{"compound": "matteuccite (NaHSO4·H2O)", "measured": "density 2100 kg/m³, or 2.1 g/cm³ (298 K)", "method": "DFT-r2SCAN", "shear modulus [GPa]": 13.7, "Young's modulus [GPa]": 35.5, "Poisson ratio": 0.29, "density [g/cm³]": 2.15, "hydrostatic bulk modulus [GPa]": 27.7, "universal anisotropy index": 0.90}
{"compound": "HfCuSiAs", "space_group": "P4/nmm", "method": "DFT-r2SCAN", "shear modulus [GPa]": 81, "Young's modulus [GPa]": 203}
{"compound": "MnCr2HfS6", "space_group": "R3", "method": "DFT-r2SCAN", "shear modulus [GPa]": 46.1, "Young's modulus [GPa]": 118, "Poisson ratio": 0.28, "density [g/cm³]": 4.73, "hydrostatic bulk modulus [GPa]": 87.8, "universal anisotropy index": 0.27}
{"compound": "La2Ni4GaAs3", "space_group": "P-4m2", "method": "DFT-r2SCAN", "shear modulus [GPa]": 58.7, "Young's modulus [GPa]": 152, "Poisson ratio": 0.29, "density [g/cm³]": 7.92, "hydrostatic bulk modulus [GPa]": 123, "universal anisotropy index": 0.27}
{"compound": "NpB6O12", "space_group": "R-3, no. 148", "method": "r2SCAN+rVV10", "shear modulus [GPa]": 26, "Young's modulus [GPa]": 66}
{"compound": "NH4FePO4·H2O", "space_group": "Pc, no. 7", "method": "r2SCAN+U+rVV10", "shear modulus [GPa]": 21, "Young's modulus [GPa]": 56}
{"compound": "Ba3Ru(CN)3", "space_group": "P63/m", "method": "DFT-r2SCAN", "shear modulus [GPa]": 16.9, "Young's modulus [GPa]": 45.4, "Poisson ratio": 0.34, "density [g/cm³]": 4.55, "hydrostatic bulk modulus [GPa]": 48.6, "universal anisotropy index": 2.1}
{"compound": "HgCd4Se5", "space_group": "P3m1, no. 156", "method": "r2SCAN+rVV10", "shear modulus [GPa]": 13.6, "Young's modulus [GPa]": 37.6, "Poisson ratio": 0.38, "density [g/cm³]": 6.08, "hydrostatic bulk modulus [GPa]": 53.7, "universal anisotropy index": 0.24}